{"compound": "SrGe₂Te₃", "space_group": "P-3m1", "method": "rVV10+SOC", "second-order elastic constant C13 [GPa]": 30.41, "second-order elastic constant C33 [GPa]": 70.01, "second-order elastic constant C44 [GPa]": 40.30, "Hill-averaged Poisson ratio": 0.228, "longitudinal acoustic velocity (polycrystalline average) [km s⁻¹]": 3.809, "transverse sound velocity vt of the polycrystalline aggregate [km s⁻¹]": 2.261}
{"compound": "Ni₃Fe", "space_group": "I4/mmm", "system": "in the unit cell of Ni₃Al", "method": "r2SCAN meta-GGA", "second-order elastic constant C13 [GPa]": 176.3, "second-order elastic constant C33 [GPa]": 262.2, "second-order elastic constant C44 [GPa]": 144.5, "maximum site-projected spin moment [μ_B]": 3.146, "Hill-averaged Poisson ratio": 0.301, "longitudinal acoustic velocity (polycrystalline average) [km s⁻¹]": 5.996, "expt.": "unstrained Ni3Fe (Cu3Au type (L1_2), Pm-3m): ordered moment = 2.97 μB (for Fe, 298 K, neutron diffraction and magnetization)"}
{"compound": "HgSiF6", "space_group": "R-3", "method": "r2SCAN meta-GGA", "second-order elastic constant C13 [GPa]": 25.72, "second-order elastic constant C33 [GPa]": 65.43, "second-order elastic constant C44 [GPa]": 27.00, "Hill-averaged Poisson ratio": 0.293, "longitudinal acoustic velocity (polycrystalline average) [km s⁻¹]": 3.037, "transverse sound velocity vt of the polycrystalline aggregate [km s⁻¹]": 1.643}
{"compound": "Sc₂MnRu₂Sn", "space_group": "P-3m1", "method": "HSE06 hybrid DFT", "second-order elastic constant C13 [GPa]": 69.80, "second-order elastic constant C33 [GPa]": 248.2, "second-order elastic constant C44 [GPa]": 84.78, "maximum site-projected spin moment [μ_B]": 4.171, "Hill-averaged Poisson ratio": 0.239, "longitudinal acoustic velocity (polycrystalline average) [km s⁻¹]": 5.694}
{"compound": "Co₄CuIn₃", "space_group": "P4/mmm", "method": "DFT (PBEsol)", "second-order elastic constant C13 [GPa]": 129.9, "second-order elastic constant C33 [GPa]": 221.6, "second-order elastic constant C44 [GPa]": 96.45, "maximum site-projected spin moment [μ_B]": 0.990, "Hill-averaged Poisson ratio": 0.342, "longitudinal acoustic velocity (polycrystalline average) [km s⁻¹]": 4.743}
{"compound": "Cs₂RuCl₄Br₂", "space_group": "I4/mmm", "method": "DFT (PBEsol)", "second-order elastic constant C13 [GPa]": 8.45, "second-order elastic constant C33 [GPa]": 15.73, "second-order elastic constant C44 [GPa]": 7.25, "Γ-point frequency of the computational cell's topmost phonon branch [cm-1]": 318.8, "maximum site-projected spin moment [μ_B]": 1.303, "Hill-averaged Poisson ratio": 0.276}
{"compound": "TlSbF6", "space_group": "R-3", "method": "HSE06 hybrid DFT", "second-order elastic constant C13 [GPa]": 5.66, "second-order elastic constant C33 [GPa]": 17.18, "second-order elastic constant C44 [GPa]": 4.27, "Hill-averaged Poisson ratio": 0.286, "longitudinal acoustic velocity (polycrystalline average) [km s⁻¹]": 1.833, "transverse sound velocity vt of the polycrystalline aggregate [km s⁻¹]": 1.003}
{"compound": "Pd₂CuSn", "space_group": "I4/mmm", "method": "DFT (PBEsol)", "second-order elastic constant C13 [GPa]": 156.5, "second-order elastic constant C33 [GPa]": 202.7, "second-order elastic constant C44 [GPa]": 69.30, "Hill-averaged Poisson ratio": 0.376, "longitudinal acoustic velocity (polycrystalline average) [km s⁻¹]": 4.581, "transverse sound velocity vt of the polycrystalline aggregate [km s⁻¹]": 2.044}
{"compound": "ruthenium monosilicide (RuSi)", "space_group": "P4/nmm", "method": "r2SCAN meta-GGA", "second-order elastic constant C13 [GPa]": 134.0, "second-order elastic constant C33 [GPa]": 344.6, "second-order elastic constant C44 [GPa]": 87.57, "Hill-averaged Poisson ratio": 0.324}
{"compound": "TiNbC₂", "space_group": "R3m", "method": "DFT (PBEsol)", "second-order elastic constant C13 [GPa]": 150.9, "second-order elastic constant C33 [GPa]": 616.9, "second-order elastic constant C44 [GPa]": 130.2, "Hill-averaged Poisson ratio": 0.260, "longitudinal acoustic velocity (polycrystalline average) [km s⁻¹]": 8.728, "transverse sound velocity vt of the polycrystalline aggregate [km s⁻¹]": 4.968}
{"compound": "AlAsSiS", "space_group": "P3m1", "method": "rev-vdW-DF2", "second-order elastic constant C13 [GPa]": 12.36, "second-order elastic constant C33 [GPa]": 29.28, "second-order elastic constant C44 [GPa]": 8.24, "optical transition energy (median) [eV]": 4.481, "Hill-averaged Poisson ratio": 0.248}
{"compound": "Al5PSb4", "space_group": "I-4", "method": "DFT (PBEsol)", "second-order elastic constant C13 [GPa]": 44.76, "second-order elastic constant C33 [GPa]": 88.22, "second-order elastic constant C44 [GPa]": 40.19, "Hill-averaged Poisson ratio": 0.275, "HV (empirical estimate) [GPa]": 4.736, "longitudinal acoustic velocity (polycrystalline average) [km s⁻¹]": 5.039}
{"compound": "CaPtAu₂", "space_group": "P4/mmm", "method": "DFT (PBEsol)", "second-order elastic constant C13 [GPa]": 107.8, "second-order elastic constant C33 [GPa]": 180.2, "second-order elastic constant C44 [GPa]": 67.95, "Drude plasma energy ħω_p averaged over directions [eV]": 4.312, "basal-plane Drude plasma energy ħω_p [eV]": 4.534, "bare c-axis plasma frequency ωp,c [eV]": 3.828}
{"compound": "CsTl₂InCl₆", "space_group": "R3", "method": "DFT-LDA", "second-order elastic constant C13 [GPa]": 13.52, "second-order elastic constant C33 [GPa]": 9.17, "second-order elastic constant C44 [GPa]": 5.44, "Hill-averaged Poisson ratio": 0.405, "longitudinal acoustic velocity (polycrystalline average) [km s⁻¹]": 1.971, "transverse sound velocity vt of the polycrystalline aggregate [km s⁻¹]": 0.789}
{"compound": "La₂SbSe", "space_group": "R-3m", "method": "DFT (PBEsol)", "second-order elastic constant C13 [GPa]": 52.87, "second-order elastic constant C33 [GPa]": 88.94, "second-order elastic constant C44 [GPa]": 56.54, "Hill-averaged Poisson ratio": 0.275, "longitudinal acoustic velocity (polycrystalline average) [km s⁻¹]": 4.150, "transverse sound velocity vt of the polycrystalline aggregate [km s⁻¹]": 2.313}
{"compound": "BeCdHgS₃", "space_group": "P3m1", "method": "DFT (PBEsol)", "second-order elastic constant C13 [GPa]": 51.15, "second-order elastic constant C33 [GPa]": 140.8, "second-order elastic constant C44 [GPa]": 19.66, "Hill-averaged Poisson ratio": 0.363, "longitudinal acoustic velocity (polycrystalline average) [km s⁻¹]": 4.109, "transverse sound velocity vt of the polycrystalline aggregate [km s⁻¹]": 1.906}
{"compound": "Ta₂AlC", "space_group": "R3m", "method": "DFT (PBEsol)", "second-order elastic constant C13 [GPa]": 130.4, "second-order elastic constant C33 [GPa]": 347.0, "second-order elastic constant C44 [GPa]": 154.2, "Hill-averaged Poisson ratio": 0.238, "longitudinal acoustic velocity (polycrystalline average) [km s⁻¹]": 5.684, "transverse sound velocity vt of the polycrystalline aggregate [km s⁻¹]": 3.335, "expt.": "Ta2AlC (211 MAX phase, P63/mmc): Poisson's ratio = 0.2, longitudinal speed of sound = 5350 m/s, transverse speed of sound = 3250 m/s"}
{"compound": "TbYIn₂Al₄", "space_group": "P4/mmm", "method": "r2SCAN meta-GGA", "second-order elastic constant C13 [GPa]": 31.60, "second-order elastic constant C33 [GPa]": 145.7, "second-order elastic constant C44 [GPa]": 59.23, "maximum site-projected spin moment [μ_B]": 6.070, "Hill-averaged Poisson ratio": 0.181, "longitudinal acoustic velocity (polycrystalline average) [km s⁻¹]": 5.068}
{"compound": "Cd₃ZnSeTe₃", "space_group": "P3m1", "method": "DFT (PBEsol)", "second-order elastic constant C13 [GPa]": 30.46, "second-order elastic constant C33 [GPa]": 81.25, "second-order elastic constant C44 [GPa]": 12.97, "Hill-averaged Poisson ratio": 0.345, "longitudinal acoustic velocity (polycrystalline average) [km s⁻¹]": 3.385, "transverse sound velocity vt of the polycrystalline aggregate [km s⁻¹]": 1.645}
{"compound": "Ba₃Sc₂O₆", "space_group": "I4/mmm", "method": "DFT (PBEsol)", "second-order elastic constant C13 [GPa]": 63.16, "second-order elastic constant C33 [GPa]": 165.0, "second-order elastic constant C44 [GPa]": 42.67, "Hill-averaged Poisson ratio": 0.299, "longitudinal acoustic velocity (polycrystalline average) [km s⁻¹]": 5.500, "transverse sound velocity vt of the polycrystalline aggregate [km s⁻¹]": 2.946}
{"compound": "RePd₂Co", "space_group": "I4/mmm", "method": "DFT-LDA", "second-order elastic constant C13 [GPa]": 232.3, "second-order elastic constant C33 [GPa]": 442.7, "second-order elastic constant C44 [GPa]": 179.3, "Hill-averaged Poisson ratio": 0.310, "longitudinal acoustic velocity (polycrystalline average) [km s⁻¹]": 5.709, "transverse sound velocity vt of the polycrystalline aggregate [km s⁻¹]": 2.994}
{"compound": "HgZn₅S₅Se", "space_group": "P3m1", "method": "DFT (PBEsol)", "second-order elastic constant C13 [GPa]": 46.23, "second-order elastic constant C33 [GPa]": 140.8, "second-order elastic constant C44 [GPa]": 24.06, "optical transition energy (median) [eV]": 5.578, "Hill-averaged Poisson ratio": 0.326, "longitudinal acoustic velocity (polycrystalline average) [km s⁻¹]": 4.631}